Ba2GaTaO6 in Fm-3m, No. 225 | DFT (r2SCAN) | Ba root mean square displacement (1D RMSD) at 0 K: 0.033 Å | Ga root mean square displacement (1D RMSD) at 0 K: 0.036 Å | Ta root mean square displacement (1D RMSD) at 0 K: 0.026 Å | O root mean square displacement (1D RMSD) at 0 K: 0.055 Å
Na4TlIn3O8 in R-3m, No. 166 | DFT (r2SCAN) | Na root mean square displacement (1D RMSD) at 0 K: 0.062 Å | Tl root mean square displacement (1D RMSD) at 0 K: 0.029 Å | In root mean square displacement (1D RMSD) at 0 K: 0.033 Å | O root mean square displacement (1D RMSD) at 0 K: 0.056 Å
Ca5FeSi6O18 in P-1 | r2SCAN+U | Ca root mean square displacement (1D RMSD) at 0 K: 0.047 Å | Fe root mean square displacement (1D RMSD) at 0 K: 0.043 Å | Si root mean square displacement (1D RMSD) at 0 K: 0.041 Å | O root mean square displacement (1D RMSD) at 0 K: 0.059 Å
NaBe4SbO7 in P63mc | DFT (r2SCAN) | Na root mean square displacement (1D RMSD) at 0 K: 0.073 Å | Be root mean square displacement (1D RMSD) at 0 K: 0.056 Å | Sb root mean square displacement (1D RMSD) at 0 K: 0.027 Å | O root mean square displacement (1D RMSD) at 0 K: 0.052 Å